Simulation summary

crystal & symmetry & system & theory & result \\
\hline
Be$_{2}$LiKF$_{6}$ & I4 & - & r2SCAN+rVV10 & net moment 0.00 μB per atom \\
Ru$_{4}$NbTaTi$_{2}$ & R$\bar{3}$m & substitutional Zr on the Nb site, on 1 of 4 sublattice sites & r²SCAN & substitution energy -0.93 eV \\
NaBO$_{2}$ & Cmc2$_{1}$ & - & r²SCAN & net moment 0.00 μB per atom \\
Li5Hg2As3Se12 & P-4 & - & r²SCAN & net moment 0.00 μB per atom \\